According to DFT-r2SCAN, Ca3ScPd4 in P4/mmm has an electrons per atom (filled shells, Sc 3d) of 1.7, a band centre from the Fermi level (filled shells, Sc 3d) of -2.45 eV, an electrons per atom (filled shells, Pd 4d) of 9.6 and a band centre from the Fermi level (filled shells, Pd 4d) of -2.99 eV.
At the DFT-r2SCAN level, La2Zn5Al3 in P-4m2 shows an electrons per atom (filled shells, Al 3p) of 2.5 and a band centre from the Fermi level (filled shells, Al 3p) of -2.80 eV.
At the DFT-r2SCAN level, Pr2O2(CN2) in No. 164 shows an electrons per atom (filled shells, Pr 5d) of 1.2, a band centre from the valence band top (filled shells, Pr 5d) of -2.50 eV, an electrons per atom (filled shells, C 2p) of 1.9, a band centre from the valence band top (filled shells, C 2p) of -4.41 eV, an electrons per atom (filled shells, O 2p) of 4.8 and a band centre from the valence band top (filled shells, O 2p) of -1.81 eV.
At the DFT-r2SCAN level, LaMg4Ga2 in No. 136 shows an electrons per atom (filled shells, La 5d) of 2.4, a band centre from the Fermi level (filled shells, La 5d) of -1.66 eV, an electrons per atom (filled shells, La 4f) of 0.1, a band centre from the Fermi level (filled shells, La 4f) of -1.19 eV, an electrons per atom (filled shells, Ga 4s) of 1.5 and a band centre from the Fermi level (filled shells, Ga 4s) of -6.25 eV.